First-principles data

[DD-RSH-CAM] tetragonal CsKCa2Sb2 in P4mm, on the lattice of CsKCa2Bi2: strong-absorption edge at α = 10 × 10⁴ cm⁻¹ = 2.932 eV, R at 589 nm = 20.16 %, refractive index at a wavelength of 589 nm = 2.630, k at 589 nm = 0.000, refractive index at a wavelength of 193 nm = 0.894, k at 193 nm = 1.190
[r2SCAN+U] LiMnF5 in Pmmn: calculated smallest direct band-gap energy E_g,dir = 2.21 eV
[r2SCAN with HSE06 band edges] chalcopyrite magnesium silicon diphosphide, point defect Al(Mg), in the growth that favours it most (remark: further charges may be stable): formation energy (charge +1, Fermi level at VBM) = -0.96 eV, formation energy (charge 0, Fermi level at VBM) = 0.99 eV
[r2SCAN] hexagonal LaNi2Al in P6_3/mmc: La-site V_zz = -9.78 ×10²¹ V/m², electric field gradient asymmetry η at the lanthanum nucleus = 0.00, La quadrupolar coupling magnitude = 48.7 MHz, highest-frequency La NQR line = 10.4 MHz, Ni-site V_zz = 5.92 ×10²¹ V/m², electric field gradient asymmetry η at the nickel nucleus = 0.00
[r2SCAN] rhombohedral Cs4SrSn3Se9 in R3: shear modulus G = 10 GPa, Young's modulus = 25 GPa
[r2SCAN] CaB2C2 in I4/mcm, at 300 K: κ_L,a = 45 W m-1 K-1, κ_lat (b axis) = 45 W m-1 K-1, κ_lat (c axis) = 14 W m-1 K-1
[r2SCAN] AgIn3P2Se2 in P-4m2: large-polaron binding energy for holes = 13 meV, Fröhlich binding energy for electrons = 4 meV
[r2SCAN] orthorhombic YScSe3 in Pnma, at 600 K: a-axis lattice thermal conductivity of a single 100 nm grain = 1.0 W m-1 K-1, grain-interior phonon thermal conductivity parallel to b at 100 nm grain size = 0.89 W m-1 K-1, c-axis κ_ph within one 100 nm crystallite = 0.79 W m-1 K-1
[r2SCAN+U] LiCuFeO4 in Imma: electron DOS mass m_de = 7.5 mₑ, N_c at 300 K = 5.1e+20 cm^-3, splitting between the lowest CB and the next like-spin CB = 0.00 eV, hole effective mass = 3.4 mₑ, DOS effective mass m*_DOS (holes) = 6.2 mₑ, effective density of states at the valence band edge at 300 K = 3.9e+20 cm^-3
[r2SCAN+U] monoclinic Ca2CrF6 in P2_1/c: electron DOS mass m_de = 17 mₑ, N_c at 300 K = 1.7e+21 cm^-3, splitting between the lowest CB and the next like-spin CB = 0.00 eV, energy separation to the opposite-spin conduction band minimum = 0.34 eV, DOS effective mass m*_DOS (holes) = 22 mₑ, effective density of states at the valence band edge at 300 K = 2.6e+21 cm^-3
[PBEsol] MnZn2 in I41/amd: room-temperature resistivity = 20.0 uOhm cm
[r2SCAN+rVV10] monoclinic La4BiSbAs2 in P2/m: elastic constant C11 = 108 GPa, elastic constant C12 = 33.2 GPa, elastic constant C13 = 45.9 GPa, elastic constant C22 = 108 GPa, elastic constant C23 = 46.1 GPa, elastic constant C33 = 97.7 GPa
[HSE06] tetragonal TiNi14Si in P4/mmm: calculated band-gap energy = 0.00 eV
[MACE-MPA-0 (machine-learned potential)] Pd2AgZn6 in P-62m: cell volume per atom = 15.3 Å³/atom
[r2SCAN] hexagonal YRu3AlSn in P6_3/mmc, +1.2% biaxial strain in the (0001) plane: (0001) out-of-plane strain = -0.859 %
[r2SCAN] ZnGeAsP in Cc, (110) surface, ending in half a plane of As over Zn, As and Ge, from the bulk band edges: surface electron affinity (EA) = 3.40 eV
[r2SCAN] ScNi5 in contact with SiGe(110): interface energy = -0.60 J m⁻²
[r2SCAN+U shifted to the HSE06 gap] monoclinic ZnNiP4O12 in C2/c: n_∞ = 1.64, ε_inf = 2.68, refractive index at a wavelength of 589 nm = 1.65, long-wavelength birefringence = 0.024, optical birefringence at 589 nm = 0.025, ν_d = 76
[HSE06 + spin-orbit coupling] NaY(BH4)4 in Cmcm, electrons: max. power factor/τ (T = 300 K) = 6.1 ×10¹⁰ W/(m K² s), max. power factor/τ (T = 600 K) = 15 ×10¹⁰ W/(m K² s), max. power factor/τ (T = 900 K) = 23 ×10¹⁰ W/(m K² s)
[rVV10] tellurobismuthite (dibismuth tritelluride), +2.4% uniaxial strain along [0001]: hole conductivity effective mass (directional harmonic mean) = 0.119 mₑ, E_strain = 1.788 meV atom⁻¹, axial stress under uniaxial loading (tensile positive) = 0.644 GPa [expt.: unstrained Bi2Te3 (R-3m): hole mass 0.2 m_e (300 K)]
[r2SCAN+rVV10 with HSE06 band edges] monoclinic RbSb2 in C2/m, point defect Ge(Sb), site 4i at 0.1 0 0.61, in the growth that favours it most: formation energy (charge 0, Fermi level at VBM) = 0.58 eV, formation energy (charge -1, Fermi level at VBM) = 0.71 eV
[r2SCAN] Rh2Co5Ni in R3m (remark: doubtful: it includes the strain energy of another functional's geometry): E_f = 0.05 eV atom⁻¹
[PBEsol+DMFT] monoclinic TiMnSe4 in C2/m, 2D form, 1 layer: max. long-lived d moment (PM state) = 3.097 Bohr magnetons, largest instantaneous d-shell moment m_inst = 3.340 Bohr magnetons
[PBEsol] rhombohedral HfCr3C2N2 in R-3m (remark: not the ground state; doubtful): spin polarization near the Fermi level = 52.14 %, highest spin magnetic moment among all atomic sites = 2.100 Bohr magnetons
[r2SCAN] rhombohedral Ba6PtS in R-3: electric field gradient asymmetry η at the barium nucleus = 0.17, electric field gradient asymmetry η at the sulfur nucleus = 0.00
[r2SCAN] monoclinic Tl2Cu2ZrSe4 in C2/m: electron DOS mass m_de = 0.61 mₑ, N_c at 300 K = 1.2e+19 cm^-3, energy of the next conduction band above the lowest one = 0.95 eV, hole effective mass = 0.83 mₑ, DOS effective mass m*_DOS (holes) = 1.7 mₑ, effective density of states at the valence band edge at 300 K = 5.6e+19 cm^-3
[r2SCAN] tetragonal NaYW2O8 in I-4: distance to the convex hull = 0.0 meV atom⁻¹, cohesive energy per atom = 6.40 eV atom⁻¹, mass per unit volume = 6.66 g/cm^3, SOC-corrected formation energy = -2.735 eV atom⁻¹
[r2SCAN+rVV10] 2H-molybdenum sulfoselenide: percentage change in lattice constant a for a volume change of 1% = 0.13, percent change in lattice parameter c per 1% change in volume = 0.75
[r2SCAN] monoclinic Nd3GdAl4O12 in Pm (remark: without LO-TO splitting): highest phonon wavenumber at q = 0 (without LO–TO splitting) = 768 cm^-1
[r2SCAN] γ-Bi2MoO6: hole effective mass along b = 2.6 mₑ, effective mass of holes in the a direction = 4.1 mₑ, m_h* along c = 4.7 mₑ
[r2SCAN] rhombohedral Sc3Mn2Co7 in R-3m: worst-axis resistivity scaling figure of merit ρ_0 × λ = 20.8 ×10⁻¹⁶ Ω m², degree of transport spin polarisation = 35 %
[r2SCAN] ScZrFeIr in F-43m: plasma frequency = 3.89 eV, RMS Fermi velocity = 5.26 ×10⁵ m/s, interconnect figure of merit ρλ = 17.8 ×10⁻¹⁶ Ω m²